r2SCAN run on LiTaF6 (R-3) finished: highest phonon frequency = 704 cm-1, mean phonon frequency = 298 cm-1, Debye temperature of the mean phonon frequency = 572 K, widest phonon gap = 144 cm-1, zero point energy = 55.5 meV/atom, isochoric specific heat at 298 K = 0.538 J/(g K)
r2SCAN run on iron silicide FeSi (Pm3̄m) (remark: may be too low, without LO-TO splitting) finished: highest phonon frequency = 514 cm-1
r2SCAN run on Ag₂O(SO₄) (C2/m) (remark: may be too low, without LO-TO splitting) finished: highest phonon frequency = 1199 cm-1
r²SCAN+U run on Fe₂F₅·2H₂O (C2/c) finished: highest phonon frequency = 3702 cm-1, highest longitudinal phonon frequency at gamma = 3702 cm-1, mean phonon frequency = 720 cm-1, Debye temperature of the mean phonon frequency = 1381 K, widest phonon gap = 1894 cm-1, zero point energy = 133.9 meV/atom